| Formula | Functional | Work of separation (WoS) [J m-2] | Shortest distance across the interface [Å] | Interface dipole (ID) [eV] |
|---|---|---|---|---|
| lead selenide (111)/zinc monoantimonide (001) interface | r2SCAN+rVV10 | 0.27 | 3.18 | -0.14 |